Computed values

Formula; Symmetry; Functional; Remark; Result
SrMnO2Br; Cmcm; r2SCAN+U; -; "nearest-neighbour Mn–O distance 1.89 Å; nearest-neighbour Sr–O distance 2.53 Å; nearest-neighbour Mn–Br distance 3.12 Å"
CaHgSn; P63mc; r2SCAN + spin-orbit coupling; The undoped crystal's own electrons and holes change the coefficient by 10 μV/K or more up to 10²⁰ per cm³ at 300 K, up to 10²⁰ at 600 K and up to 10²⁰ at 900 K, and the second set's often at heavier doping and lower temperature too. Those values, of which some even have their sign reversed, hang on the overlap, and on giving electrons and holes the same relaxation time. r2SCAN can close a real gap. HSE06 gives these bands no gap; "thermoelectric power of the undoped crystal parallel to the a axis at 300 K -48 uV/K; thermoelectric power of the undoped crystal parallel to the a axis at 600 K -65 uV/K; thermoelectric power of the undoped crystal parallel to the a axis at 900 K -74 uV/K; S_c (undoped, 300 K) -17 uV/K; S_c (undoped, 600 K) -22 uV/K; S_c (undoped, 900 K) -22 uV/K"